First-principles data

* nitryl fluoride (NO2F) (P21/c): r²SCAN + SOC spin splitting of the valence band 0.00 meV, coefficient α of the SOC-induced valence-band spin splitting 0.00 eV Å, spin splitting of the conduction band 0.00 meV, conduction-band spin-splitting constant α 0.00 eV Å